DFT results

With r²SCAN, we obtain for Ta3Al (#223) a K_0 of 186 GPa.
Calculations on holes in tetragonal Ruddlesden-Popper Sr3Hf2O7 (I4/mmm) with HSE06+SOC yield a highest power factor normalised by the relaxation time at 300 K with a Seebeck coefficient of magnitude no less than 100 microvolts per K of 9.7 ×10¹⁰ W/(m K² s).
Calculations on Ti4VN5 (#12) with r²SCAN yield a C46 of -22.5 GPa.
With r²SCAN+rVV10, we obtain for TlMn3S6 (#164) an unscreened plasma frequency of 2.43 eV, a Fermi velocity v_F (rms) of 3.88 ×10⁵ m/s, a ρλ of 35.3 ×10⁻¹⁶ Ω m², a minimum plasma frequency of 1.28 eV, an ω_p,max of 2.83 eV and a product of resistivity and electron mean free path along the most favourable axis of 27.0 ×10⁻¹⁶ Ω m².
With r²SCAN, we obtain for Pt12Si5 (#85) a N(E_F) of 0.31 per eV per atom.
With r²SCAN, we obtain for 2H-AuAlO2 (P63/mmc) a K_0 of 195 GPa.
With r²SCAN+rVV10, we obtain for glassy La0.84Al0.16O1.5 (remark: a learned potential made the glass) a 300 K min. thermal conductivity (Cahill-Pohl) of 0.73 W m-1 K-1, a κ_min (Cahill-Pohl, high-T limit) of 0.78 W m-1 K-1, a longitudinal wave velocity of 4.55 km s⁻¹ and a shear-wave velocity V_S of 2.30 km s⁻¹.
Calculations on Ca3P2O8 (#12) with HISS+SOC yield a computed minimum direct energy gap of 8.537 eV.
Calculations on electron transport in HP-KB3O5 with r²SCAN+SOC yield a Seebeck coefficient (1e+18 cm⁻³ doping, 600 K) of -528 μV/K, a Seebeck coefficient (1e+19 cm⁻³ doping, 600 K) of -331 μV/K and a Seebeck coefficient (1e+20 cm⁻³ doping, 600 K) of -151 μV/K.
With HSE, we obtain for Ga2O3 (#167) a computed SOC-corrected band gap of 4.66 eV. When it is measured, the band gap is 5.1 eV (α, corundum).
Calculations on Zr4CNS2 (#164) with r²SCAN yield an interband part of Im ε(ω) at a photon energy of 3 eV of 10 and an interband part of Im ε(ω) at a photon energy of 5 eV of 7.0.
Calculations on Cs2RbHgH5 (#140) with r²SCAN yield an electric field gradient (EFG) V_zz at cesium nuclei of -4.90 ×10²¹ V/m², a cesium electric field gradient (EFG) asymmetry parameter of 0.73, an abs(C_Q) for Cs of 0.406 MHz, a highest zero-field quadrupole resonance frequency of the Cs nuclei of 0.082 MHz, an electric field gradient (EFG) V_zz at rubidium nuclei of -1.96 ×10²¹ V/m² and a rubidium electric field gradient (EFG) asymmetry parameter of 0.00.
Calculations on ordered ZnSn0.5Si0.5As2 (#121) with r²SCAN yield a mean ε_∞ of 12.96.
Calculations on KCdNpCl6 (#163) with r²SCAN+U yield a local magnetic moment on Np of 3.71 μ_B.
With r²SCAN, we obtain for La12Ru6Bi (#204) a computed band gap E_g of 0.00 eV.
With HSE, we obtain for C12H13N3O4 (#9) a computed band gap E_g of 4.00 eV.